Task: estimate the DFT (r2SCAN) result for As2CoZr6 (space group P-62m, hexagonal).
Answer: net magnetic moment μ 0.00 Bohr magnetons per atom

Q: What does DFT (r2SCAN) give for Rh5Ga2As (space group Pbam)?
A: The net magnetic moment μ is 0.00 Bohr magnetons per atom.

Q: What does DFT (PBE) give for BeCo2 (space group I4/mcm, tetragonal)?
A: The net magnetic moment μ is 0.87 Bohr magnetons per atom.

Q: What does DFT (PBEsol) give for AlSiSr (space group P6_3/mmc, hexagonal)?
A: The net magnetic moment μ is 0.00 Bohr magnetons per atom.

Task: estimate the DFT (r2SCAN) result for Ir2LaSb2 (space group P4/nmm, tetragonal).
Answer: net magnetic moment μ 0.07 Bohr magnetons per atom

Q: What does DFT (r2SCAN) give for InOsPt4Si (space group P4/mmm, tetragonal)?
A: The net magnetic moment μ is 0.00 Bohr magnetons per atom.

Task: estimate the DFT (PBE) result for Cu5ZnAl3 (space group P-62m).
Answer: net magnetic moment μ 0.00 Bohr magnetons per atom

Task: estimate the DFT (r2SCAN) result for AlH5K2 (space group P4/mmm, tetragonal).
Answer: net magnetic moment μ 0.00 Bohr magnetons per atom

Task: estimate the DFT (PBE) result for B3Li14Si3 (space group Pm, monoclinic).
Answer: net magnetic moment μ 0.00 Bohr magnetons per atom

Task: estimate the rev-vdW-DF2 result for GaI (space group Cmcm, orthorhombic).
Answer: net magnetic moment μ 0.00 Bohr magnetons per atom

Task: estimate the r2SCAN+rVV10 result for CsAuS2 (space group P4/mbm).
Answer: net magnetic moment μ 0.00 Bohr magnetons per atom

Task: estimate the DFT (r2SCAN) result for LiMgPd (space group P4mm, tetragonal).
Answer: net magnetic moment μ 0.00 Bohr magnetons per atom